DFT results

Crystal & Space group & System & Theory & Remark & Result & experiment \\
\hline
C$_8$H$_{16}$Cl$_2$N$_2$OPtS & P-1 & - & r2SCAN+rVV10 & - & S quadrupolar coupling constant C$_Q$ (absolute value) 13.3 MHz; highest-frequency S NQR line 7.05 MHz & - \\
AsBa$_3$N & P6$_3$/mmc & - & r2SCAN with spin–orbit coupling & The undoped crystal's own electrons and holes change the coefficient by 10 μV/K or more up to 10¹⁸ per cm³ at 900 K, and the second set's often at heavier doping and lower temperature too. Those values hang on the gap, and on giving electrons and holes the same relaxation time. r2SCAN usually makes a gap too narrow. HSE06 gives these bands a gap of 1.40 eV & Seebeck tensor component S$_{aa}$ at 600 K without doping -290 μV K⁻¹; Seebeck tensor component S$_{aa}$ at 900 K without doping -239 μV K⁻¹; thermopower S (undoped, c direction, 600 K) 602 μV K⁻¹; thermopower S (undoped, c direction, 900 K) 280 μV K⁻¹ & - \\
BaCuIn3 & I4mm & - & r²SCAN & - & EFG V$_{zz}$ (Ba) 4.74 ×10²¹ V/m²; Ba quadrupolar asymmetry parameter η$_Q$ 0.00; Ba quadrupolar coupling constant C$_Q$ (absolute value) 27.0 MHz; highest-frequency Ba NQR line 13.5 MHz; EFG V$_{zz}$ (Cu) -0.65 ×10²¹ V/m²; Cu quadrupolar asymmetry parameter η$_Q$ 0.00 & - \\
Sc$_6$Y$_2$Zr & P6/mmm & - & r²SCAN & - & N(E$_F$) 1.28 per eV per atom & - \\
BaPdAlSi2 & I-4m2 & - & r²SCAN & - & L* value 76; redness (a*) -3; CIELAB b* 1; C* 3 & - \\
AlIr$_2$La$_2$ & C2/c & - & r²SCAN & - & C46 2.5 GPa & - \\
BaO$_4$Sr$_2$Zn(130) slab & Cmcm & top layer a half-occupied layer of Zn, then Ba, from the bulk band edges & r²SCAN & - & conduction band minimum below the vacuum level 0.47 eV & - \\
AuCaLiZr & F-43m & - & PBEsol & - & polycrystalline shear modulus in the Voigt-Reuss-Hill approximation 31.12 GPa; Young's modulus E in the Hill approximation 81.13 GPa; single-crystal elastic constant C11 105.8 GPa; single-crystal elastic constant C12 50.30 GPa; single-crystal elastic constant C44 33.62 GPa; Poisson's ratio ν$_H$ in the Hill approximation 0.303 & - \\
Au$_2$FePd & P4/mmm & - & r²SCAN & - & λ at the reflectance dip 500 nm; reflectivity at the bottom of the spectral dip 56 % & - \\
NaLa2TaO6 & P21/c & +1.6% biaxial strain in the (100) plane & PBEsol & - & strain energy E$_s$ 3.999 meV atom⁻¹; average in-plane stress (tensile positive) 3.104 GPa & - \\
Au$_3$GeSb & C2/m & - & r²SCAN & - & number of electrons in occupied 5d states per Au atom 9.7; mean energy of the filled gold 5d states measured from the Fermi level -4.65 eV; number of electrons in occupied 4s states per Ge atom 1.7; mean energy of the filled germanium 4s states measured from the Fermi level -8.24 eV; number of electrons in occupied 4p states per Ge atom 2.7; mean energy of the filled germanium 4p states measured from the Fermi level -3.62 eV & - \\
β-brass (CuZn) & - & +1.5% biaxial strain in the (111) plane & LDA & - & calculated electronic band gap 0.00 eV & unstrained CuZn (Pm-3m): band gap 0 eV (metallic, no gap) \\
CuMgInTe3 & Cm & - & r2SCAN's bands fitted to HSE06's (with spin-orbit coupling) & - & SOC-included HSE06 gap of the input bands 1.24 eV & - \\
ordered Nb$_3$In$_{0.25}$Al$_{0.75}$ & Pmmm & +1.5% uniaxial strain along [010] & SevenNet-l3i5 (machine-learned potential) & - & volume 18.1 A^3/atom & - \\
Ca$_2$In$_2$S$_5$ & P-3m1 & +1.6% biaxial strain in the (0001) plane, other dimensions held & PET-MAD-S 1.6+D3(BJ) (machine-learned potential) & - & lowest zone-center optical phonon frequency (negative if imaginary) 31.86 1/cm & - \\
Al$_2$BiLaO$_6$ & Imm2 & - & r²SCAN & - & Kurtz–Perry effective second-harmonic generation coefficient d$_{KP}$ 5.01 pm/V; largest nonlinear optical coefficient d with fundamental and second harmonic polarised in the same direction 8.75 pm/V; Miller δ 0.081 pm/V & - \\
CdHgSSe(11-20) slab & P3m1 & 10.6 Å film & LDA & - & conduction band minimum below the vacuum level 4.75 eV & - \\
IrPSb & P2$_1$/c & - & r²SCAN & - & ratio of bulk modulus to shear modulus 1.50; v$_l$ 5.52 km/s; shear sound velocity 3.27 km/s; mean sound speed 3.63 km/s; characteristic Debye temperature Θ 407 K; κ$_L$,min 0.95 W/mK & - \\
Lu$_2$(CN$_2$)$_3$ (lutetium carbodiimide) & R-3c & - & r²SCAN & - & ratio of bulk modulus to shear modulus 3.20; v$_l$ 5.08 km/s; shear sound velocity 2.39 km/s; mean sound speed 2.69 km/s; characteristic Debye temperature Θ 323 K; κ$_L$,min 0.89 W/mK & - \\
AgCu$_2$F$_8$ & I222 & - & r²SCAN & - & E_above_hull 132 meV atom⁻¹; E$_{coh}$ per atom 3.05 eV per atom; volumetric mass density 4.51 g/cm^3 & - \\
AgNiSb$_2$ & P-3m1 & - & r²SCAN & - & shortest Ni–Sb bond length 2.62 Å; shortest Ni–Ag bond length 2.78 Å & - \\
ordered Ga$_2$Te$_{1.75}$Se$_{1.25}$ & P1 & - & r2SCAN+rVV10 & - & energy above the convex hull of competing phases 14 meV atom⁻¹ & - \\
hafnon (hafnium orthosilicate) & - & electrons in the conduction band & HSE06 with spin–orbit coupling & - & S (900 K, doping 1e+18 cm⁻³) -846 μV K⁻¹; S (900 K, doping 1e+19 cm⁻³) -648 μV K⁻¹; S (900 K, doping 1e+20 cm⁻³) -449 μV K⁻¹; S (900 K, doping 1e+21 cm⁻³) -250 μV K⁻¹ & - \\
CaCl$_2$F$_2$Sr & P4/nmm & - & r²SCAN & - & electron DOS mass m$_{de}$ 0.65 m0; effective density of states for electrons at T = 300 K 1.3e+19 cm⁻³; CB1–CB2 separation 0.27 eV; effective hole mass 3.8 m0; density-of-states mass m$_d$* for holes 6.4 m0; effective density of states in the valence band at 300 K 4e+20 cm⁻³ & - \\
ErNaO$_2$ & C2/c & point defect V$_{\mathrm{O}}$, site 8f at 0.21 0.44 0.21 & r2SCAN with HSE06 band edges & - & E$_{ZPL}$ (electron capture, initial charge +2) 3.19 eV; relaxation energy for electron capture in charge state +2 1.00 eV; average phonon energy ⟨ħω⟩ for electron trapping at a defect of charge +2 47 meV; S (Huang–Rhys, lower bound) for e⁻ capture at q = +2 21.2; classical energy barrier to non-radiative electron capture by the defect in charge state +2 1.21 eV; E$_{em}$ (radiative e⁻ capture, initial charge +2) 2.20 eV & - \\
Mn3Co20B6 & Fm-3m & - & PBEsol & - & electrical resistivity at 300 K 140.0 μΩ·cm & - \\
C$_2$NiTh$_2$ & I4/mmm & - & r²SCAN & - & shear elastic modulus 55 GPa; Young's modulus of elasticity 145 GPa & - \\
amorphous Sr$_{0.9}$Nb$_{0.1}$O$_{1.15}$ deposited on GaP & - & - & r2SCAN with hybrid band edges & a learned potential made the glass; this method failed its lab check & conduction band discontinuity (insulator relative to the semiconductor) 0.471 eV; valence band discontinuity (barrier for holes) 1.696 eV & - \\
H$_5$InK$_2$ & P4/mmm & - & LDA & - & formation enthalpy -0.17 eV per atom & - \\
AsIrP & P2$_1$ & - & r²SCAN & - & ratio of bulk modulus to shear modulus 1.48; v$_l$ 5.95 km/s; shear sound velocity 3.55 km/s; mean sound speed 3.92 km/s; characteristic Debye temperature Θ 460 K; κ$_L$,min 1.1 W/mK & - \\
CuFO & C2/m & - & RPA@r2SCAN & - & formation enthalpy -0.80 eV per atom & - \\
CuN$_4$Ti$_8$ & C2/m & - & r²SCAN & - & EFG V$_{zz}$ (Cu) 0.59 ×10²¹ V/m²; Cu quadrupolar asymmetry parameter η$_Q$ 0.01; Cu quadrupolar coupling constant C$_Q$ (absolute value) 3.15 MHz; highest-frequency Cu NQR line 1.57 MHz & - \\